Computed values

We ran r2SCAN+U shifted to the HSE06 gap on Bi1 Cr1 O8 P2 (P-3m1) and found that its n_o(589 nm) is 1.91 and its refractive index along the c axis at 589 nm is 1.96.
We ran r2SCAN+rVV10 shifted to the HSE06 gap on Cl2 H1 Pu1 (R3m) and found that its n_o(589 nm) is 2.09 and its refractive index along the c axis at 589 nm is 1.88.
We ran r2SCAN shifted to the HSE06 gap on Sr2CaPuO6 (P21/c) and found that its n at 589 nm along the indicatrix axis 14° from the crystallographic c axis is 2.00, its n (E ∥ b, λ = 589 nm) is 2.03 and its principal refractive index at 589 nm (49° from a) is 2.04.
When Ba5Co5O14 (C2) is calculated with r2SCAN+U shifted to the HSE06 gap, the principal refractive index at 589 nm (7° from a) is 2.46, the n (E ∥ b, λ = 589 nm) is 2.47 and the refractive index at 589 nm for light polarized nearly perpendicular to the ab plane is 2.59.
We ran r2SCAN+U shifted to the HSE06 gap on Co2 Cu1 F9 (C2) and found that its n at 589 nm along the indicatrix axis 36° from the crystallographic c axis is 1.86, its real part of the refractive index at 589 nm with the electric field 3° off the b axis is 1.89 and its principal refractive index at 589 nm (37° from a) is 1.89.
When LiAcZr2N4 (Cmcm) is calculated with r2SCAN shifted to the HSE06 gap, the refractive index along the a axis at 589 nm is 3.62, the n (E ∥ b, λ = 589 nm) is 3.14 and the refractive index along the c axis at 589 nm is 3.02.
We ran r2SCAN+rVV10 shifted to the HSE06 gap on Cs10O3Br4 (I4/mmm) and found that its n_o(589 nm) is 1.73 and its refractive index along the c axis at 589 nm is 1.79.
When Al2 Mg1 Te4 (R-3m) is calculated with r2SCAN+rVV10 shifted to the HSE06 gap, the n_o(589 nm) is 2.82 and the refractive index along the c axis at 589 nm is 3.06.